Nb1 S1 in Cm, monoclinic; r2SCAN meta-GGA; volume of the unit cell (Z = 4) 133.8 Å³
Co1 Pd1 in Imma, orthorhombic; DFT (PBE); volume of the unit cell (Z = 8) 213.1 Å³; volume per atom 13.32 Å³
Al1 Co8 in R-3, rhombohedral; r2SCAN meta-GGA; volume of the unit cell (hexagonal axes, 27 atoms) 302.4 Å³
Hf1 In3 Zr5 in P63/mcm, hexagonal; r2SCAN meta-GGA; volume of the unit cell (18 atoms) 400.3 Å³
MgBe7C4 in P-43m; SG4; volume of the unit cell 89.85 Å³; number of atoms in the cell 12; volume per atom 7.487 Å³
vacancy-ordered double perovskite Cs2HfCl6; HSEsol; volume of the unit cell (36 atoms) 1126 Å³
Fe1 Na3 O4 in I-42m, tetragonal; r²SCAN+U; volume of the unit cell 234.2 Å³; number of atoms in the cell 16
orthorhombic FeGaO3 in Pna21, orthorhombic; r²SCAN+U; volume of the unit cell (40 atoms) 418.4 Å³; volume per atom 10.46 Å³
As2 N2 Nb3 Ta1 in Cm, monoclinic; r2SCAN meta-GGA; volume of the unit cell 225.2 Å³; number of formula units Z 2
Cr1 Ge1 O4 in I41md, tetragonal; r2SCAN meta-GGA; volume of the unit cell (Z = 4) 224.7 Å³; volume per atom 9.363 Å³
Ge20 Ru1 Te2 in P-3m1, trigonal; r²SCAN+rVV10; volume of the unit cell 529.9 Å³; number of atoms in the cell 23
Fe6 Pd1 Pt1 in P4/mmm, tetragonal; EAM (force field); volume of the unit cell 98.35 Å³; number of atoms in the cell 8
In1 N2 Y1 in P3m1, trigonal; r2SCAN meta-GGA; volume of the unit cell 163.7 Å³; number of formula units Z 3
Al3 As2 Ga1 P1 Sb1 in Cm, monoclinic; HSE12s; volume of the unit cell (16 atoms) 377.3 Å³
L12 TiAl3 in Pm-3m, cubic; MACE-MPA-0 (machine-learned potential); volume of the unit cell (4 atoms) 62.11 Å³
fluorite-type PtGa2 in Fm-3m, cubic; MACE-MPA-0 (machine-learned potential); volume of the unit cell (12 atoms) 216.9 Å³; volume per atom 18.07 Å³
Al3 As1 N1 P1 in Imm2, orthorhombic; DFT (PBEsol); volume of the unit cell (Z = 2) 204.6 Å³
In4P3Sb in I-42m; N12; volume of the unit cell 433.7 Å³; number of atoms in the cell 16
F5 Pd1 Rb2 in P4/mmm, tetragonal; r²SCAN+rVV10; volume of the unit cell (Z = 1) 148.7 Å³; volume per atom 18.59 Å³
NaCl-type SnSe; DFT (PBEsol); volume of the unit cell (8 atoms) 210.1 Å³
As1 Ni1 Sc2 in Pnma, orthorhombic; r2SCAN meta-GGA; volume of the unit cell 289.3 Å³; number of atoms in the cell 16
wurtzite-stannite MgCu2SiS4; PET-OMat-S (machine-learned potential); volume of the unit cell (16 atoms) 303.6 Å³; volume per atom 18.97 Å³
MnRh2Al3 in P4/mmm; r2SCAN meta-GGA; volume of the unit cell 80.21 Å³; number of formula units Z 1
Cs2 O4 Pb1 Zn1 in Pc, monoclinic; r2SCAN meta-GGA; volume of the unit cell 328.6 Å³; number of formula units Z 2; volume per atom 20.54 Å³
Lu in P63/mmc, hexagonal; AM05; volume of the unit cell (2 atoms) 55.19 Å³; volume per atom 27.60 Å³
Au7Pt in I4/mmm; EAM (force field); volume of the unit cell (16 atoms) 267.6 Å³; volume per atom 16.72 Å³
Ge3Si7 in R3m; AM05; volume of the unit cell (hexagonal axes, 30 atoms) 627.8 Å³
K3Au3As2 in R-3m; DFT (PBEsol); volume of the unit cell (hexagonal axes) 643.7 Å³; number of formula units Z 3
Be1 Hg3 Te4 in I-42m, tetragonal; HSE06 hybrid DFT; volume of the unit cell 503.6 Å³; number of atoms in the cell 16
Hg2Zn2STe3 in Cm; SevenNet-l3i5 (machine-learned potential); volume of the unit cell 489.5 Å³; number of formula units Z 2
Sb1 Sn1 Te3 in P21/m, monoclinic; r²SCAN+rVV10; volume of the unit cell 323.6 Å³; number of formula units Z 2
B2 Ba1 O7 Sb2 in R32, rhombohedral; MACE-MPA-0+D3(BJ) (machine-learned potential); volume of the unit cell (hexagonal axes) 501.1 Å³; number of formula units Z 3; volume per atom 13.92 Å³